First-principles data

W2Os2N [#166] by vdW-DF-cx → magnetic moment 0.00 μB/formula unit
PbGdCuS3 [#63] by DFT (r2SCAN) → magnetic moment 0.00 μB/formula unit
LiFeHfTiO6 [#146] by DFT (r2SCAN) (remark: another spin order may be lower) → magnetic moment 5.0 μB/formula unit
Ca4CdCuO6 [#12] by PBEsol+SOC (remark: another spin order may be lower) → magnetic moment 1.00 μB/formula unit
BaBeO2 [#167] by HSEsol → magnetic moment 0.00 μB/formula unit
NaLuSe2 [#164] by r2SCAN+rVV10 → magnetic moment 0.00 μB/formula unit
BaMoTeO5F2 [P21/c] by DFT (r2SCAN) → magnetic moment 0.00 μB/formula unit
yttrium dititanate (Y2Ti2O7) [#4] by DFT (r2SCAN) → magnetic moment 0.00 μB/formula unit
UFe4Si4 [#87] by hybrid DFT (HSE06) (remark: not the ground state) → magnetic moment 2.07 μB/formula unit
NaCuVO4 [#63] by DFT (PBE) → magnetic moment 0.00 μB/formula unit
Ba(IO3)(NO3) [#31] by r2SCAN+rVV10 → magnetic moment 0.00 μB/formula unit
LaZn5 [#191] by DFT (r2SCAN) → magnetic moment 0.00 μB/formula unit
VH4O2Br2 [C2/m] by PBEsol+SOC (remark: not the ground state) → magnetic moment 3.00 μB/formula unit
Ni7PtSi8 [#2] by revTPSS → magnetic moment 0.00 μB/formula unit
inverse Heusler Fe2CoSi [#216] by hybrid DFT (HSE06) → magnetic moment 6.54 μB/formula unit
CuCdSn4O6 [#6] by hybrid DFT (HSE06) (remark: doubtful: a missing or small moment may come from starting with too little spin, or none) → magnetic moment 0.00 μB/formula unit
epsilon-niobium nitride by DFT (r2SCAN) → magnetic moment 0.00 μB/formula unit
Pt2Si3 [P21/c] by DFT (r2SCAN) → magnetic moment 0.00 μB/formula unit
CaFe4Ge6 [#121] by DFT (r2SCAN) → magnetic moment 0.00 μB/formula unit
YFe3 [R-3m] by SCAN → magnetic moment 6.69 μB/formula unit
CsKMnF4 [#107] by DFT (PBEsol) (remark: other calculations of this phase find no net moment) → magnetic moment 5.00 μB/formula unit
In2GeS4 [#74] by r2SCAN+rVV10 → magnetic moment 0.00 μB/formula unit
BNTe [P321] by DFT (r2SCAN) → magnetic moment 0.00 μB/formula unit
NaSi2N3 [Cmc21] by r2SCAN+rVV10 → magnetic moment 0.00 μB/formula unit